{"compound": "V2CaO4", "space_group": "P21/c", "method": "r²SCAN+U", "density-of-states mass of conduction electrons [m0]": 13, "effective density of states for electrons at T = 300 K [per cm³]": 1.1e+21, "energy of the next same-spin conduction band above the lowest conduction band [eV]": 0.00, "effective mass of holes [m0]": 9.9, "hole density-of-states effective mass [m0]": 11, "300 K effective density of valence-band states N_V [per cm³]": 8.8e+20}